DFT results

Formula; Space group; Case; Theory; Result
Ru2HfSi (ruthenium hafnium silicide); Fm-3m; temperature: 300 K; r²SCAN; "κ_lat 16 W m-1 K-1; isotopically pure lattice thermal conductivity 18 W m-1 K-1; lattice thermal conductivity κL for 100 nm grains 11 W m-1 K-1; thermal diffusivity α (lattice only) 6.2 mm²/s; constant-volume heat capacity 2.62 MJ/(m³ K); heat-capacity-weighted anharmonic linewidth (% of frequency) 0.56"
LaFe2SnO6 (lanthanum iron tin oxide); P1; temperature: 600 K; r2SCAN+U; "third- to second-order force ratio F3/F2 in percent at classical thermal displacements 23; 100 × τ_4ph⁻¹/τ_total⁻¹ for heat-carrying modes 10; 100 × κC/(κP + κC) 23"
Sc2BiO2 (scandium bismuth oxide); I4/mmm; -; HSE06; mean density of states in a window of roughly ±0.2 eV centred on EF 0.099 states/eV per atom
B2Ir5Mn2Si; P4/mbm; -; r²SCAN; (Vxx − Vyy)/Vzz at the B site 0.80
TiMoSn; I4/mmm; -; r²SCAN; total DOS at the Fermi energy calculated with SOC 0.86 per eV per atom
K2AgSb (potassium silver antimonide); Cmcm; nickel dopant on a silver site (Ni_{Ag}); HSE06; "transition level ε(+/0) measured from the VBM 0.05 eV; transition level ε(+/0) measured down from the CBM 1.64 eV"
ordered RuNi3Si1.5Ge0.5; Pm; -; v2-sregTM; mean density of states in a window of roughly ±0.4 eV centred on EF 0.611 states/eV per atom
PbLaPSe; R3m; -; HSE06; cell volume per atom 28.9 Å³ per atom
Na2CuScF7 (sodium copper scandium fluoride); Pnma; -; r²SCAN; electron effective mass 34.00 m_e
CoSSb; Pbca; -; r2SCAN shifted to the HSE06 gap; "calculated optical absorption onset relative to Eg 0.25 eV; direct absorption onset at α = 10 μm⁻¹ 1.86 eV; α_dir(589 nm) 24 per μm; limiting efficiency of a 0.5-micrometre-thick solar cell based on the direct absorption spectrum 26.6 %"
H2N6TiZr6; R-3m; -; linear response in r2SCAN; electron-phonon coupling constant 0.75
CrI3 (chromium iodide); R-3; -; r2SCAN+U+rVV10; "NV (300 K) 7e+19 per cm³; VB1–VB2 splitting in the spin channel of the VBM 0.00 eV; energy separation between the spin-up and spin-down valence-band maxima 0.17 eV"